With PET-MAD-S 1.6 (machine-learned potential), we obtain for CaMg₂Se₃ [#71] a V/N of 22 Å³ per atom.